Compound, Space group, Theory, Magnetic moment [μB per formula unit]
ScCu6O8, No. 225, DFT (r2SCAN), 0.92